Calculated properties

Al$_{4}$NP$_{2}$Sb (Pmm2, no. 25) by PET-OMAD-S (machine-learned potential) -> unit cell volume (8 atoms) 150.0 Å³
MoWO5 (Pmc21) by PET-OMat-S (machine-learned potential) (remark: doubtful: it relaxed to a cell whose proportions differ from the given one's by over 8%) -> unit cell volume 234.1 Å³, number of atoms in the cell 14, volume per atom 16.72 Å³
Al$_{4}$In$_{4}$P$_{3}$As$_{5}$ (Cm, no. 8) by PBEsol -> unit cell volume 777.2 Å³, number of atoms in the cell 32
calcium fluoride (CaF$_{2}$) (Pnma, no. 62) by SevenNet-l3i5+D3(BJ) (machine-learned potential) -> unit cell volume 150.1 Å³, number of atoms in the cell 12
GaTi$_{2}$B$_{6}$ (R$\bar{3}$m, no. 166) by PET-OMat-S (machine-learned potential) -> unit cell volume (hexagonal axes) 238.3 Å³, number of formula units Z 3
Au$_{2}$BaP$_{4}$ (Fddd, no. 70) by HSE06 -> unit cell volume (Z = 8) 1311 Å³
K$_{4}$Li$_{3}$Be$_{3}$BF$_{16}$ (P1, no. 1) by PBEsol -> unit cell volume 824.6 Å³, number of formula units Z 2
GaAlMo$_{4}$W$_{2}$ (P1, no. 1) by PBEsol -> unit cell volume 359.0 Å³, number of atoms in the cell 24
FeMn$_{2}$Ge$_{3}$ (Cmmm, no. 65) by PBEsol -> unit cell volume 171.2 Å³, number of formula units Z 2
Bi$_{3}$Co$_{4}$La$_{2}$As (Amm2, no. 38) by MACE-MPA-0 (machine-learned potential) -> unit cell volume 419.7 Å³, number of formula units Z 2
ScLa$_{3}$O$_{6}$ (R$\bar{3}$, no. 148) by PBE -> unit cell volume (hexagonal axes) 1004 Å³, number of formula units Z 6
NiSe$_{6}$IBr (P1, no. 1) by rVV10 -> unit cell volume (9 atoms) 247.9 Å³
alpha-quartz germanium oxide (P3$_{2}$21, no. 154) by rigid-ion Morse (force field) -> unit cell volume (Z = 3) 149.6 Å³
double perovskite MoLa$_{2}$LiO$_{6}$ by HSE06 -> unit cell volume (Z = 2) 251.8 Å³
In$_{4}$PAsSb$_{2}$ (R3m, no. 160) by PET-OMAD-S (machine-learned potential) -> unit cell volume (hexagonal axes) 733.4 Å³, number of formula units Z 3
VAg$_{3}$Se$_{4}$ (P$\bar{4}$3m, no. 215) by r2SCAN+rVV10 -> unit cell volume 226.1 Å³, number of formula units Z 1